Simulation summary

r²SCAN run on Hf₃Zr₂TiN₆ [C2/m] finished: unit-cell volume (24 atoms) = 274.5 Å³
r²SCAN run on AgZn₁₄Ga [Amm2] finished: conventional cell volume (32 atoms) = 477.8 Å³
PET-OMAD-S (machine-learned potential) run on B2 NiAl [Pm-3m] finished: cell volume V (Z = 1) = 23.47 Å³
r²SCAN run on Na₃Os₅Pb₂ [P2/m] finished: cell volume V (80 atoms) = 1751 Å³, volume per atom = 21.89 Å³
PBE run on wurtzite MgTe [P6₃mc] (remark: doubtful) finished: cell volume = 137.8 Å³, number of formula units Z = 2, volume per atom = 34.46 Å³
rev-vdW-DF2 run on V₆IrNi [Pm3̄] finished: cell volume V = 104.1 Å³, number of formula units Z = 1, volume per atom = 13.01 Å³
PBEsol run on Li₁₆TaNbP₈O [R3] finished: cell volume (hexagonal axes) = 1271 Å³, number of formula units Z = 3, volume per atom = 15.69 Å³
r2SCAN+rVV10 run on Na6LiSe3Cl [P63mc] finished: unit-cell volume (22 atoms) = 515.7 Å³
PBEsol run on CaTaNi₄Pd₂ [P4̄m2] finished: cell volume V (8 atoms) = 109.8 Å³, volume per atom = 13.72 Å³
PET-OMAD-S (machine-learned potential) run on Ge₃Sn [C2/m] finished: unit-cell volume = 409.7 Å³, number of atoms in the cell = 16
HSE06 run on scheelite-type KIO₄ finished: unit cell volume (24 atoms) = 429.8 Å³
LDA run on Heusler MnFe₂Si finished: cell volume V (Z = 4) = 164.4 Å³
r²SCAN run on In₂Al₂GaP₃S₃ [Pmm2] finished: unit-cell volume (Z = 1) = 255.0 Å³
r²SCAN run on NiSi₂ [Pnnm] finished: volume of the unit cell = 80.75 Å³, number of formula units Z = 2, volume per atom = 13.46 Å³
PBE run on YCu2 [P6/mmm] finished: unit cell volume = 55.68 Å³, number of formula units Z = 1
vdW-DF3-opt2 run on CoP₃ [Im3̄] finished: unit cell volume = 456.6 Å³, number of atoms in the cell = 32, volume per atom = 14.27 Å³
PBEsol run on Co₂GaAl [P4/mmm] finished: unit cell volume = 45.38 Å³, number of formula units Z = 1
r²SCAN run on La₂MgPt₄Sb₃ [P4̄m2] finished: unit cell volume (Z = 1) = 223.4 Å³
r²SCAN run on Li₂ZnSiS₄ [Pc] finished: unit cell volume = 310.9 Å³, number of atoms in the cell = 16, volume per atom = 19.43 Å³
LDA run on Cs3TaO4 [I-42m] finished: volume of the conventional unit cell = 404.6 Å³, number of atoms in the cell = 16, volume per atom = 25.29 Å³
r²SCAN run on SmCoSb3 [Pbcm] finished: volume of the unit cell (Z = 8) = 931.6 Å³
PBEsol run on CoCuAl₄O₈ [F4̄3m] finished: volume of the conventional unit cell = 529.1 Å³, number of atoms in the cell = 56
r2SCANh run on BaTi₆O₁₃ [P1̄] finished: cell volume V = 456.8 Å³, number of atoms in the cell = 40, volume per atom = 11.42 Å³
PBEsol run on GeO₂ [P6₄22] finished: conventional cell volume (9 atoms) = 150.5 Å³
PBEsol run on HfIrSn [Pnma] finished: unit-cell volume (Z = 4) = 226.4 Å³
SevenNet-0 (machine-learned potential) run on Pb₅Ge₃Si₂ [R3m] finished: volume of the conventional unit cell (hexagonal axes) = 867.3 Å³, number of atoms in the cell = 30, volume per atom = 28.91 Å³
PET-MAD-S 1.6 (machine-learned potential) run on Rb₂KNF₆ [Fm3̄m] finished: unit-cell volume = 633.7 Å³, number of formula units Z = 4, volume per atom = 15.84 Å³
PET-OMat-S (machine-learned potential) run on LiAg₂PS₄ [I4̄2m] finished: volume of the conventional unit cell (16 atoms) = 346.3 Å³
PBEsol run on KCu2Se2 [I4/mmm] finished: unit cell volume (Z = 2) = 207.4 Å³, volume per atom = 20.74 Å³
HSE06 run on MgCuGa [P6̄2m] finished: unit cell volume = 147.8 Å³, number of formula units Z = 3
r²SCAN run on PbSiO₄ [C222₁] finished: unit cell volume (Z = 4) = 357.8 Å³
r²SCAN run on HgMg₃STe₃ [R3m] finished: volume of the unit cell (hexagonal axes) = 748.7 Å³, number of atoms in the cell = 24, volume per atom = 31.20 Å³